First-principles data

At the r²SCAN level, crystalline HfScN2 on amorphous Al2O3 with 4.5 O/nm² between them (remark: a learned potential made the glass) shows a work function Φ of the detached electrode of 4.978 eV.
According to r²SCAN, a-HfO2 with a largely disordered Al3Ni metal gate, interfacial oxygen 4.5 nm⁻² (remark: a learned potential made the glass) has a work function Φ of the detached electrode of 4.445 eV.
According to r²SCAN, Ru3Cr on amorphous ZrO2 (remark: a learned potential made the glass) has a work function Φ of the detached electrode of 4.405 eV and an ideal work of separation with unrelaxed surfaces of 2.405 J/m2.
At the r²SCAN level, a-HfO2 with a MgZr metal gate (remark: a learned potential made the glass) shows a work function Φ of the detached electrode of 3.297 eV and an ideal work of separation with unrelaxed surfaces of 2.052 J/m2.